{"formula": "cubic CdO (110) surface", "sg": "#223", "case": "d_slab = 8.8 Å", "xc": "HSE", "surface ionization energy [eV]": 6.30}